DFT results

## C54 TiSi2 (Fddd), (111) surface, slab: large
the study of adsorption in HSE06+D4 (starting from r2SCAN's structures) results
HSE06+D4 adsorption energy of oxygen: -0.99 eV